crystal	symmetry	case	functional	remark	result
CaRuPtSi2	I-4m2	neutral Ca interstitial, 25-atom cell	optB86b-vdW	-	density of states within about 0.4 eV of the Fermi level 0.352 states/eV per atom
Sn$_2$K$_2$CsCl$_7$	#44	-	r²SCAN+rVV10	-	mean Bader charge (Cs) 0.91 e; mean Bader charge (K) 0.84 e; mean Bader charge (Sn) 1.30 e; mean Bader charge (Cl) -0.74 e
Pu$_3$NpK$_4$O$_{12}$	#12	-	r²SCAN+U	-	largest spin moment within a sphere 3.45 μB
double perovskite SnMgLa$_2$O$_6$	-	-	G0W0 from r²SCAN, before the exciton	-	computed band gap by G0W0, before the exciton 6.58 eV
Rb$_2$P$_2$S$_6$	#71	temp. 300 K	r²SCAN+rVV10	-	median speed (heat carriers along the worst direction) 1.3 km/s; median lifetime (heat carriers along the worst direction) 7.3 ps
InSc$_3$	#221	-	r2SCAN	-	mean Bader charge (In) -2.43 e
Sc3Zn2Ga	P-3m1	-	r2SCAN	-	lattice constant a 4.711 Å; lattice constant c 5.777 Å; density 5.015 g/cm³; mean distance to the nearest neighbour 2.837 Å
Zr4TlCdC2	P-6m2	-	r2SCAN	-	density of states within about 0.2 eV of the Fermi level 0.506 states/eV per atom
SnZnAu6Ba2	C2/m, monoclinic	-	r2SCAN	-	quadrupole coupling size (Zn) 16.3 MHz; highest NQR line (Zn) 4.46 MHz; field gradient Vzz (Sn) -7.10 ×10²¹ V/m²; field gradient's asymmetry (Sn) 0.87
AlIrFeHf	#216	p-type transport	r²SCAN + SOC	The undoped crystal's own electrons and holes change the coefficient by 10 μV/K or more up to 10¹⁹ per cm³ at 600 K and up to 10²⁰ at 900 K, and the second set's often at heavier doping and lower temperature too. Those values hang on the gap, and on giving electrons and holes the same relaxation time. HSE06 gives these bands a gap of 1.40 eV	Seebeck coefficient at 600 K (doping 1e+18 per cm³) 163 μV/K; Seebeck coefficient at 600 K (doping 1e+19 per cm³) 310 μV/K; Seebeck coefficient at 600 K (doping 1e+20 per cm³) 161 μV/K; Seebeck coefficient at 600 K (doping 1e+21 per cm³) 75 μV/K
TmNiP	P63/mmc	-	r2SCAN	-	resistivity times mean free path along worst axis 17.8 ×10⁻¹⁶ Ω m²
C$_4$H$_8$AsOPS$_2$	#2	-	r²SCAN+rVV10	-	hole mass (at 16° from c) 2.7 m_e; hole mass (at 13° from the normal to the ac plane) 5.8 m_e; hole mass (at 22° from a) 9.5 m_e
Ca$_3$As$_2$O$_6$	#2	-	r2SCAN	-	lattice thermal conductivity along a at 300 K by the Boltzmann equation in r2SCAN 2.11 W/(m K); lattice thermal conductivity along b at 300 K by the Boltzmann equation in r2SCAN 1.51 W/(m K); lattice thermal conductivity along c at 300 K by the Boltzmann equation in r2SCAN 2.16 W/(m K); free path beyond which half of the heat is carried at 300 K by the Boltzmann equation in r2SCAN 21.2 nm; mean lattice thermal conductivity with one isotope of each element at 300 K by the Boltzmann equation in r2SCAN 1.91 W/(m K); share of the heat-carrying phonons' scattering that is by four-phonon collisions at 300 K by the Boltzmann equation in r2SCAN 6.5 %
Sn$_2$NiLa$_6$	#189	-	r2SCAN	-	nearest neighbours (La–Ni) 2.94 Å; nearest neighbours (La–Sn) 3.39 Å
Sn$_7$Ti$_3$O$_{20}$	#65	oxygen self-interstitial	r²SCAN with HSE06 band edges	further charges may be stable	zero phonon line (hole capture at charge -2) 2.08 eV
Np$_2$O$_2$Cl$_5$	#12	-	r²SCAN+U	-	plasma frequency 1.36 eV; rms Fermi velocity 4.25 ×10⁵ m/s; resistivity times mean free path 113 ×10⁻¹⁶ Ω m²; lowest plasma frequency 0.12 eV; highest plasma frequency 2.35 eV; resistivity times mean free path along best axis 37.9 ×10⁻¹⁶ Ω m²
LiCmCu2P2	P-3m1	-	r2SCAN	-	formation energy with spin-orbit coupling -0.850 eV/atom; states at Fermi level with spin-orbit coupling 0.05 per eV per atom
Y$_2$C$_2$S	#15	-	r2SCAN	-	bulk modulus 96 GPa
YAgP2S6	P-31c	-	r²SCAN+rVV10	-	field gradient Vzz (S) 17.5 ×10²¹ V/m²; field gradient's asymmetry (S) 0.15; quadrupole coupling size (S) 29.3 MHz; highest NQR line (S) 14.7 MHz
La$_4$C$_2$Cl$_5$	#71	-	r²SCAN+rVV10	-	colour CIELAB (L*) 60; colour CIELAB (a*) -4; colour CIELAB (b*) -1; colour CIELAB (C*) 4
RhGaMgO$_4$	#74	-	r2SCAN	-	quadrupole coupling size (Ga) 15.5 MHz; highest NQR line (Ga) 7.94 MHz; field gradient Vzz (Rh) -3.95 ×10²¹ V/m²; field gradient's asymmetry (Rh) 0.40
ZnPt$_6$Pd$_5$	#71	-	r2SCAN	-	elastic constant (C44) 66.5 GPa; elastic constant (C55) 99.7 GPa; elastic constant (C66) 70.8 GPa
K$_2$S (111) on tetragonal GeO$_2$ (101)	-	-	r²SCAN+rVV10	-	work of separation 0.45 J/m²; shortest distance across 2.74 Å
CoVZr	#74	-	r2SCAN	-	states at the Fermi level 0.85 per eV per atom